Crystal & Symmetry & Functional & Result \\
\hline
Ni2GeSi & Pmn21 & r2SCAN & unscreened intraband plasma energy 5.30 eV; smallest principal Drude plasma energy ħω_p 4.84 eV; energy of the lowest plasmon mode 20.14 eV; solar absorptance of an opaque sample 45 %; daylight transmission at 10 nm thickness 21 %; hyperbolic spectral bandwidth Δ(ħω) 0.00 eV \\
Ca6PdIn5 & Immm & r2SCAN & unscreened intraband plasma energy 5.10 eV; energy of the lowest plasmon mode 10.70 eV; Q_LSP (−ε′/ε″) at 633 nm 0.70; solar absorptance of an opaque sample 33 %; daylight transmission at 10 nm thickness 40 %; hyperbolic spectral bandwidth Δ(ħω) 0.00 eV \\